Calculated properties

PET-MAD-S 1.6 (machine-learned potential) gives Cd2Hf3Ca3C2 [No. 115] a unit cell volume (10 atoms) of 208.9 Å³ and a volume per atom of 20.89 Å³.
PBE0 predicts that BaGaO4B [No. 143] has a unit cell volume (Z = 1) of 102.2 Å³.
r2SCAN meta-GGA gives Sn3Sr2O8 [No. 186] a cell volume of 403.3 Å³ and a number of atoms in the cell of 26.
r2SCAN+rVV10 predicts that ReTaHf2 [No. 225] has a unit cell volume of 294.7 Å³, a number of atoms in the cell of 16 and a volume per atom of 18.42 Å³.
r2SCAN-L predicts that GaIr2W [No. 123] has a conventional cell volume (4 atoms) of 58.45 Å³.
HSE06 hybrid DFT predicts that SnTiBa2O6 [No. 123] has a unit cell volume of 132.9 Å³ and a number of formula units Z of 1.
HSE06 hybrid DFT gives Hg3CdSeTe3 [No. 38] a conventional cell volume of 539.5 Å³ and a number of formula units Z of 2.
GGA-PBEsol gives Cr31La2Pb2Sr29O128 [No. 82] a volume of the unit cell of 5253 Å³ and a number of formula units Z of 2.